Computed values

- Cd2ZnTe2Se in Cmc21, #36: r²SCAN modulus of elasticity in shear 17 GPa, Young modulus 46 GPa
- Ba3Au2Al7 in R-3m, #166: r²SCAN width of the hyperbolic region 0.00 eV, ⟨ε_2^inter⟩ (800–2500 nm) 40